r2SCAN run on LaInGe (space group Cmcm) finished: E above hull = 20 meV per atom, E_coh per atom = 4.14 eV atom⁻¹, Fermi-level density of states = 0.30 per eV per atom, bare Sommerfeld coefficient = 2.10 mJ/(mol K²), D_calc = 6.49 g cm⁻³
r2SCAN run on orthorhombic RuLa2N3 (space group Immm) finished: E above hull = 0.0 meV per atom, E_coh per atom = 5.86 eV atom⁻¹, Fermi-level density of states = 0.03 per eV per atom, bare Sommerfeld coefficient = 0.42 mJ/(mol K²), D_calc = 7.49 g cm⁻³
r²SCAN+rVV10 run on monoclinic Bi4In (space group C2/m) finished: E above hull = 105 meV per atom, E_coh per atom = 2.48 eV atom⁻¹, Fermi-level density of states = 0.51 per eV per atom, bare Sommerfeld coefficient = 5.95 mJ/(mol K²), D_calc = 9.39 g cm⁻³, formation energy per atom including spin-orbit coupling = 0.087 eV atom⁻¹
r2SCAN run on BaMgIrAl2 (space group P4/mmm) finished: E above hull = 23 meV per atom, E_coh per atom = 4.16 eV atom⁻¹, Fermi-level density of states = 0.33 per eV per atom, bare Sommerfeld coefficient = 3.85 mJ/(mol K²), D_calc = 5.71 g cm⁻³, formation energy per atom including spin-orbit coupling = -0.537 eV atom⁻¹
r2SCAN run on monoclinic NbYbF7 (space group P21/m) finished: E above hull = 0.0 meV per atom, E_coh per atom = 5.31 eV atom⁻¹, Fermi-level density of states = 0.81 per eV per atom, bare Sommerfeld coefficient = 17.19 mJ/(mol K²), D_calc = 4.80 g cm⁻³, formation energy per atom including spin-orbit coupling = -3.697 eV atom⁻¹
r2SCAN run on monoclinic Zr2Hf3Sc2 (space group C2/m) finished: E above hull = 74 meV per atom, E_coh per atom = 5.44 eV atom⁻¹, Fermi-level density of states = 0.91 per eV per atom, bare Sommerfeld coefficient = 15.05 mJ/(mol K²), D_calc = 8.34 g cm⁻³, formation energy per atom including spin-orbit coupling = 0.056 eV atom⁻¹
r2SCAN run on tetragonal Ce2SbO2 (space group I4/mmm) finished: E above hull = 0.0 meV per atom, E_coh per atom = 6.16 eV atom⁻¹, Fermi-level density of states = 1.35 per eV per atom, bare Sommerfeld coefficient = 15.95 mJ/(mol K²), D_calc = 6.92 g cm⁻³, formation energy per atom including spin-orbit coupling = -2.931 eV atom⁻¹
r2SCAN run on cubic AgRhCa6Sr2 (space group Fm-3m) finished: E above hull = 24 meV per atom, E_coh per atom = 2.61 eV atom⁻¹, Fermi-level density of states = 0.53 per eV per atom, bare Sommerfeld coefficient = 12.5 mJ/(mol K²), D_calc = 2.67 g cm⁻³